1. alpha-P4S3 (space group Pnma): PBE (remark: it relaxed far from the starting structure) conventional cell volume 1945 Å³, number of formula units Z 8
2. NaCl-type yttrium antimonide: HSE06 conventional cell volume 237.4 Å³, number of formula units Z 4
3. Ta6AgSn (space group Pm-3): MS-PBEl conventional cell volume (Z = 1) 143.4 Å³
4. PdIr3Si4 (space group Pm): r2SCAN conventional cell volume 115.0 Å³, number of atoms in the cell 8
5. ZrSe2 (zirconium diselenide) (space group P42/nmc): PBE+D3(BJ) conventional cell volume (6 atoms) 140.4 Å³, volume per atom 23.41 Å³
6. SnSi4 (space group R-3m): r2SCAN conventional cell volume (hexagonal axes) 684.3 Å³, number of formula units Z 6
7. Ag5CuSn2 (space group Pmm2): PET-OMAD-S (machine-learned potential) conventional cell volume 139.3 Å³, number of atoms in the cell 8
8. Ba4PbSeI2 (space group P2/m): PET-OMat-S+D3(BJ) (machine-learned potential) conventional cell volume 344.0 Å³, number of formula units Z 1
9. AuAgCu2In2 (space group P3m1): PBEsol conventional cell volume 98.88 Å³, number of atoms in the cell 6, volume per atom 16.48 Å³
10. PtPd2Cd (space group Cmmm): PBEsol conventional cell volume (Z = 2) 124.4 Å³
11. BiSbSeTe2 (space group R3m): r2SCAN+D3(BJ) conventional cell volume (hexagonal axes, 15 atoms) 477.8 Å³
12. 4H-germanium: LDA conventional cell volume 178.3 Å³, number of atoms in the cell 8
13. LaMoO4 (space group C2/c): PBEsol conventional cell volume 320.0 Å³, number of atoms in the cell 24
14. 3R-silver gallium oxide: PBEsol conventional cell volume (hexagonal axes) 143.2 Å³, number of atoms in the cell 12
15. Zn3ScAlS6 (space group R3m): rVV10 conventional cell volume (hexagonal axes) 686.6 Å³, number of atoms in the cell 33, volume per atom 20.81 Å³
16. ordered Cs0.5K0.5CdP (space group P-3m1): PET-OMat-S (machine-learned potential) conventional cell volume 187.8 Å³, number of atoms in the cell 6